Computed values

BaMg2P2 in No. 164 by DFT (r2SCAN) (remark: doubtful: two programs disagree under PBEsol) => κph ∥ c at 300 K 5.628 W/m·K
Ga2Al3P2Sb3 in No. 160 by DFT-PBEsol (remark: doubtful) => κph ∥ c at 300 K 13.12 W/m·K
MgZn3O4 in R3m by DFT-PBEsol (remark: doubtful) => κph ∥ c at 300 K 22.32 W/m·K
ZnGaPS in No. 160 by DFT (r2SCAN) (remark: doubtful) => κph ∥ c at 300 K 33.60 W/m·K